crystal	symmetry	theory	La 5d projected DOS at the Fermi level (states/eV per La atom)	La 4f projected DOS at the Fermi level (states/eV per La atom)	Ni 3d projected DOS at the Fermi level (states/eV per Ni atom)	B 2p projected DOS at the Fermi level (states/eV per B atom)
rhombohedral La3Ni7B2	R-3m	r²SCAN	0.71	0.097	0.60	0.32